Calculated properties

Crystal, Space group, Method, Remark, Total spin moment per formula unit [μB]
monoclinic AlSiP4, "P2_1/c, No. 14", DFT-r2SCAN, -, 0.00
orthorhombic Fe6GeTe4Se4, "C222, No. 21", DFT-r2SCAN, -, 0.00
orthorhombic strontium pyrotantalate, "Cmc2_1, No. 36", r²SCAN+rVV10, -, 0.00
tetragonal Nb2N3, "P-4m2, No. 115", r²SCAN+rVV10, -, 0.00
monoclinic Ta7B2, "P2/m, No. 10", DFT-r2SCAN, -, 0.00
tetragonal WTcO4Cl2, "I4/mmm, No. 139", r²SCAN+rVV10, -, 1.55
triclinic KAg2PtF8, "P-1, No. 2", DFT-r2SCAN, -, 0.00
RbBa3SrFe4TaO13, P63mc, DFT-r2SCAN, -, 0.00
LiTiCo4Si2, P4/mmm, DFT-PBEsol, another spin order may be lower, 0.86
tetragonal Co8Rh, "I4/mmm, No. 139", DFT-r2SCAN, -, 15.92
tetragonal CaY4As4Te, "I4/m, No. 87", DFT-r2SCAN, -, 0.00
orthorhombic ZrNb3CrN5, "Imm2, No. 44", DFT-HSE06, another spin order may be lower, 1.65
orthorhombic Sc2Cr5B2C2, "Pbam, No. 55", DFT-PBE, -, 0.43
monoclinic Na2Ni2O4I, "P2/m, No. 10", DFT-r2SCAN, the magnetic order is undecided, 1.00
B1 neptunium monoselenide, -, PBEsol+SOC, another spin order may be lower, 3.37
trigonal BaSn2, "P-3m1, No. 164", DFT-r2SCAN, -, 0.00